With r2SCAN+rVV10, we obtain for a-Si0.95Al0.05Ox (remark: a learned potential made the glass; the cells have voids; this method failed its lab check; its conductivities tend to be low) a thermal conductivity at 300 K from Allen-Feldman theory of 0.917 W/m-K and a thermal diffusivity a (T = 300 K) of 0.556 mm²/s.